First-principles data

crystal & space group & theory & result \\
\hline
K2InSbI6 & R3 & DFT-HSE06 & volume of the conventional unit cell (hexagonal axes) 1412 Å³; number of atoms in the cell 30 \\
Cd3Zn3TeS2Se3 & P31m & DFT-r2SCAN & volume of the conventional unit cell (12 atoms) 305.6 Å³ \\